DFT results

HfZr3N4 [P-6m2] by PET-OMAD-S (machine-learned potential) -> volume of the conventional unit cell (8 atoms) 93.06 Å³
Cd4SeSPo2 [Aem2] by r2SCAN -> volume of the conventional unit cell 1032 Å³, number of formula units Z 4
TaVO5 [Pnma] by HSE06 -> volume of the conventional unit cell 457.5 Å³, number of formula units Z 4
Cs2AgCl4 [Cmmm] by HSE06 -> volume of the conventional unit cell (Z = 4) 954.8 Å³